Computed values

We ran r2SCAN+rVV10 on Cl1 Cu1 Ga2 Se3 (space group No. 8) and found that its volume is 23.6 Å³/atom. We ran HSE06 on pirquitasite (silver zinc tin sulfide) (space group No. 82) and found that its computed band gap is 1.64 eV. When PtSSe (space group R-3m) is calculated with rev-vdW-DF2, the lowest optical phonon at the zone centre (negative if imaginary) is 27.54 cm⁻¹. When the Ti-Fe-Co compound Ti₂FeCo₃ (space group No. 166) is calculated with r2SCAN, the absorption of a small sphere in water (400 to 700 nm) is 11 μm²/μm³ and the absorption of a small sphere in water (700 to 1350 nm) is 3.7 μm²/μm³.